1. K2TiI6O18 (space group R-3): r²SCAN energy offset between the first and second valence bands 0.10 eV
2. Ga2Sr3O6 (space group R-3c): r²SCAN (remark: with most of the surface rearranged) elongation of the Wulff shape 1, degree of flatness of the equilibrium particle shape 1.21, dominant facet family's share of the equilibrium crystal shape (ECS) area 63 %, weighted surface energy γ̄ (Wulff shape) 1.00 J/m^2, formation energy ΔE_f for a 5 nm crystallite -2.505 eV/atom, sphericity of the Wulff shape 0.94
3. Sn3Ti2Zr3 (space group P6_3/mcm): r²SCAN modulus of rigidity (G) 61.0 GPa, Young's modulus E 156 GPa, Poisson's ratio ν 0.28, mass per unit volume 7.18 g/cm^3, bulk modulus B 116 GPa, universal anisotropy index A^U 0.46
4. AlGa3As3Sb (space group R3m), [0001]–[1-100] shear strain: +2.4%: r²SCAN ⟨d_NN⟩ 2.473 angstrom, shortest Sb–X distance (X in the first shell) 2.561 angstrom, longest Sb–X distance (X = first-shell neighbor) 2.666 angstrom
5. Re3P (space group I-4): r²SCAN ΔE_f -0.05 eV/atom
6. V5Au (space group Cmmm): r²SCAN total magnetic moment per atom 0.00 Bohr magnetons per atom
7. Al6Zn2La (space group P4/mmm): r²SCAN bare plasma frequency ω_pl 5.77 eV, √⟨v_F²⟩ 6.56 ×10⁵ m/s, ρλ 11.0 ×10⁻¹⁶ Ω m², ħω_p,min 4.19 eV, maximum plasma energy ħω_p 6.41 eV, ρ × λ (best axis) 9.15 ×10⁻¹⁶ Ω m²
8. InAlS3 (space group Cmc21), at 300 K: r2SCAN+rVV10 κ_L 5.5 W/(m K), κ_L (isotopically pure) 5.6 W/(m K), κ_ph with boundary scattering for 100 nm grains 2.9 W/(m K), phonon thermal diffusivity 3.4 mm²/s, heat capacity at constant volume (C_v) 1.63 MJ/(m³ K), heat-capacity-weighted anharmonic linewidth (% of frequency) 1.9
9. MnGe3O8 (space group Cmmm), temperature: 300: Boltzmann equation in r2SCAN mean relative spectral width of the phonon modes at 300 K from Boltzmann transport theory at the r²SCAN level 0.83 %, fractional contribution of intermode tunnelling to κ_ph at T = 300 K from the phonon Boltzmann equation in r2SCAN 1.31 %
10. infinite-layer CuSrO2 (space group P4/mmm), biaxially strained by +1.6% in the (001) plane: r²SCAN V/N 13.5 A^3/atom
11. Ca2SrTe3 (space group Immm), 600 K: r2SCAN+rVV10 lattice thermal conductivity (κ_l) along [100] 3.2 W/(m K), κ_ph ∥ b 3.8 W/(m K), c-axis lattice thermal conductivity 3.0 W/(m K)
12. Al2Rb2Sb3 (space group C2/m), 300 K: r2SCAN+rVV10 median mean free path of heat-carrying phonons 6.3 nm, median heat-carrier speed 1.4 km s⁻¹, median relaxation time of heat-carrying phonons 4.5 ps
13. Tl2HgI2Br2 (space group Ama2): r2SCAN+rVV10 occupation n_6s per Tl atom 2.0, Tl 6s-band center vs. VBM (occupied states) -3.85 eV, occupation n_6p per Tl atom 0.9, occupation n_5d per Hg atom 10, Hg 5d-band center vs. VBM (occupied states) -6.18 eV, occupation n_5p per I atom 5.3
14. BaNiP2O8 (space group P-3), 600 K: r2SCAN+U phonon frequency below which 50% of the heat is carried 73 cm⁻¹, phonon frequency below which 90% of the heat is carried 407 cm⁻¹
15. WZnN2 (space group P3m1): HSE V/N 10.5 A^3/atom
16. CrNaF6 (space group Pnma): r2SCAN+U local magnetic moment on Cr 0.85 μB
17. Al2GeSe (space group I-42d): r²SCAN average electron effective mass 0.41 m_0
18. ZnAs2O4 (space group P4_2/mbc): r²SCAN ΔE_f -1.38 eV/atom
19. RbCsSe3 (space group Cmc2_1): r2SCAN+rVV10 modulus of rigidity (G) 9.1 GPa, Young's modulus E 23.2 GPa, Poisson's ratio ν 0.27, mass per unit volume 4.33 g/cm^3, bulk modulus B 16.7 GPa, universal anisotropy index A^U 0.21
20. W4Ta3Ti (space group Immm): r²SCAN average Bader volume per Ti atom 10.3 Å3, average Bader volume per Ta atom 16.4 Å3, average Bader volume per W atom 18.4 Å3
21. Nb5Cr4Mn (space group P4/mmm): r²SCAN average Bader volume per Nb atom 15.5 Å3, average Bader volume per Cr atom 13.9 Å3, average Bader volume per Mn atom 14.6 Å3
22. BeMgSe2 (space group P-4m2): LAK V/N 21.9 A^3/atom
23. AlGaAsP (space group R3m): r²SCAN (remark: signs depend on the cell's orientation) d15 -1.0 pC/N, d22 -0.8 pC/N, d31 -0.5 pC/N, d33 1.0 pC/N
24. Hf2CN4 (space group P-3m1), uniaxially strained by +2% along [0001]: PET-OMat-S (machine-learned potential) V/N 12.5 A^3/atom
25. Cu3Pt4Ti2 (space group C2/m): r²SCAN (ρλ)_max (worst transport axis) 24.3 ×10⁻¹⁶ Ω m²
26. GaZnRuNi (space group Pmmm): r²SCAN bare plasma frequency ω_pl 4.97 eV, √⟨v_F²⟩ 5.68 ×10⁵ m/s, ρλ 12.0 ×10⁻¹⁶ Ω m², ħω_p,min 4.00 eV, maximum plasma energy ħω_p 5.65 eV, ρ × λ (best axis) 9.95 ×10⁻¹⁶ Ω m²
27. Ga2PbO5 (space group Cmcm), gap: HSE06, wavelength: 589, thickness: 500: r2SCAN with independent particles and HSE06's gap, at 589 nm sub-direct-gap refractive index n(589 nm) 2.13, optical birefringence at λ = 589 nm (provided ħω is below the direct bandgap) 0.196
28. orthorhombic K3SbS4: r2SCAN+rVV10 and r2SCAN Fröhlich coupling constant α for electrons 2.76, electron-polaron binding energy E_b 70 meV, conduction-band polaron mass 1.4 m_0, hole–LO-phonon Fröhlich coupling α_h 3.84, polaronic binding energy of a hole 100 meV, hole polaron effective mass 4.0 m_0
29. VSb2F8 (space group C2/c): HSE largest magnitude of the magnetisation integrated over one V-centred atomic sphere 2.27 μB
30. GaRu5V4 (space group P4/mmm): r2SCAN+SOC magnetic anisotropy energy density 0.14 MJ/m³, magnetocrystalline energy 0.029 meV per magnetic atom, magnetocrystalline anisotropy field μ₀H_A 1.7 T, magnetic hardness parameter √(K/(μ₀M_s²)) 2.05, upper bound on (BH)_max 8 kJ/m³, μ₀M_spin 0.21 T
31. Dy2O2Te (space group I4/mmm): r2SCAN+SOC undoped thermopower at 900 K with ∇T along a 479 uV/K, undoped c-axis Seebeck coefficient at 900 K 892 uV/K
32. In6IrCa (space group P4/mmm): r²SCAN volume-normalised absorption cross-section of a small spherical particle in water over 400–700 nm 13 μm²/μm³, volume-normalised absorption cross-section of a small spherical particle in water over 700–1350 nm 6.4 μm²/μm³